{"compound": "Mg4RhPd", "space_group": "P4/mmm", "method": "r2SCAN meta-GGA", "calculated band gap [eV]": 0.00}
{"compound": "Sn₆Te₃Se₂", "space_group": "C2/m", "method": "DFT-LDA", "calculated band gap [eV]": 0.00}
{"compound": "Hg₂CdSe₂S", "space_group": "Cmc2₁", "method": "HSE06 hybrid DFT", "calculated band gap [eV]": 0.62}
{"compound": "CsCO₂N₆", "space_group": "P2₁/c", "method": "HSE06 hybrid DFT", "calculated band gap [eV]": 4.50}
{"compound": "Bi₂ZnO₅", "space_group": "Pbca", "method": "HSE06 hybrid DFT", "calculated band gap [eV]": 1.40}
{"compound": "CsSbSe₂", "space_group": "P2₁/c", "method": "optB88-vdW", "calculated band gap [eV]": 1.14}
{"compound": "BaCaAg₂S₂F₂", "space_group": "P4mm", "method": "PBEsol+D3(BJ)", "calculated band gap [eV]": 1.24}
{"compound": "W15MoRh48", "space_group": "Fmm2", "method": "r2SCAN meta-GGA", "calculated band gap [eV]": 0.00}
{"compound": "BaCo(PO4)2", "space_group": "R-3", "method": "HSE06 hybrid DFT", "calculated band gap [eV]": 2.50}
{"compound": "KLiBeS₂", "space_group": "I4̄m2", "method": "HSE06 hybrid DFT", "calculated band gap [eV]": 4.20}
{"compound": "BaV₂O₆", "space_group": "C2/m", "method": "HSE06 hybrid DFT", "calculated band gap [eV]": 4.47}
{"compound": "CaLa₂ZrO₆", "space_group": "R3", "system": "cell parameters taken from SrLa₂ZrO₆", "method": "DD-RSH-CAM", "calculated band gap [eV]": 7.13}
{"compound": "C₄H₁₄Br₂N₂NiO₆", "space_group": "P2₁/c", "method": "HSE06 hybrid DFT", "calculated band gap [eV]": 5.91}
{"compound": "Cu₃TaS₃Te", "space_group": "R3m", "system": "-1% axial strain in the [11̄00] direction", "method": "r2SCAN meta-GGA", "calculated band gap [eV]": 1.73}
{"compound": "CaLa2Zn4Si4", "space_group": "Immm", "method": "HSE06 hybrid DFT", "calculated band gap [eV]": 0.00}
{"compound": "V₇Mo", "space_group": "P4/mmm", "system": "cell parameters taken from Nb₇Mo", "method": "HSE06 hybrid DFT", "calculated band gap [eV]": 0.00}
{"compound": "YFeF₅", "space_group": "C2/c", "method": "HSE06 hybrid DFT", "calculated band gap [eV]": 4.35}
{"compound": "TiNbGaC", "space_group": "P-6m2", "method": "HSEsol", "calculated band gap [eV]": 0.00}
{"compound": "Ce₂Pd₂Pb", "space_group": "P4/mbm", "system": "(100) surface plane, 7.8 Å slab", "method": "HSEsol", "calculated band gap [eV]": 0.00}
{"compound": "ordered Ge₀.₅₆₂₅Si₀.₄₃₇₅", "space_group": "P3m1", "method": "HSE06 hybrid DFT", "calculated band gap [eV]": 0.92}
{"compound": "KSb", "space_group": "P2₁/c", "method": "LAK", "calculated band gap [eV]": 0.93, "experiment": "band gap 0.9 eV"}
{"compound": "Zn₂Si", "space_group": "Fm3̄m", "method": "HSEsol", "calculated band gap [eV]": 0.00}
{"compound": "Sr6FeIr2O12", "space_group": "C2/m", "method": "HSE06 hybrid DFT", "calculated band gap [eV]": 0.00}
{"compound": "LiMgInO₃", "space_group": "Imm2", "method": "HSE06 hybrid DFT", "calculated band gap [eV]": 4.20}
{"compound": "FrGdZnPo₃", "space_group": "Cmcm", "method": "r2SCAN+rVV10", "calculated band gap [eV]": 1.23}
{"compound": "Au₂S", "space_group": "Pn3̄m", "system": "pressure: 2 GPa", "method": "r2SCAN meta-GGA", "calculated band gap [eV]": 2.33}
{"compound": "TiAlSi₂C₃N", "space_group": "P3m1", "method": "r2SCAN meta-GGA", "calculated band gap [eV]": 0.28}
{"compound": "AuI", "space_group": "P4₂/ncm", "method": "r2SCAN0", "calculated band gap [eV]": 3.97}
{"compound": "Cr₀.₃₇₅Mo₀.₆₂₅Te₂", "space_group": "P6₃/mmc", "system": "random solid solution", "method": "HSE06 hybrid DFT", "calculated band gap [eV]": 0.23}
{"compound": "CaP", "space_group": "P6̄m2", "method": "HSE06 hybrid DFT", "calculated band gap [eV]": 0.95}
{"compound": "La₂YbS₄", "space_group": "I4̄2d", "method": "HSE06 hybrid DFT", "calculated band gap [eV]": 1.73}
{"compound": "CdIn₂S₄", "space_group": "Fd3̄m", "method": "r2SCAN meta-GGA", "calculated band gap [eV]": 1.76, "experiment": "band gap 2.2 eV (spinel, 298 K, indirect)"}